DFT results

Crystal & Space group & Functional & Result \\
\hline
CaPb4Te4Se & I4/m, tetragonal & GFN1-xTB (tight binding) & volume of the unit cell (Z = 2) 570.4 Å³; volume per atom 28.52 Å³ \\
zinc-blende tin monocarbide & - & PBEsol+D3 & cell volume (8 atoms) 125.7 Å³ \\
Sc3Cu3SeS5 & P31m, trigonal & r2SCAN & volume of the conventional unit cell 223.3 Å³; number of atoms in the cell 12; volume per atom 18.61 Å³ \\
WHfNbO6 & P312, trigonal & r2SCAN & unit cell volume 103.5 Å³; number of atoms in the cell 9; volume per atom 11.50 Å³ \\
Gd2NiSnO6 & P21/c, monoclinic & r2SCAN & unit cell volume (20 atoms) 242.6 Å³ \\
Ti2RuO6 & Cmmm & r2SCAN & conventional cell volume (Z = 4) 377.6 Å³ \\
VIrSi & P-62m, hexagonal & MACE-MPA-0 (machine-learned potential) & conventional cell volume (Z = 3) 123.5 Å³ \\
Ac2AlInTe4 & Pm, monoclinic & PBEsol & unit cell volume (8 atoms) 251.2 Å³ \\
C24H18NPS & P-1, triclinic & MACE-MPA-0+D3(BJ) (machine-learned potential) & cell volume (Z = 2) 960.6 Å³; volume per atom 10.67 Å³ \\
Ni2ZnGa & P4/mmm, tetragonal & PBEsol & unit cell volume (4 atoms) 46.74 Å³ \\
SrAgSeF & P4/nmm, tetragonal & PBEsol+D3(BJ) & volume of the conventional unit cell (8 atoms) 149.1 Å³ \\
cassiterite (tin(IV) oxide) & - & r2SCAN & unit cell volume 72.51 Å³; number of atoms in the cell 6; volume per atom 12.09 Å³ \\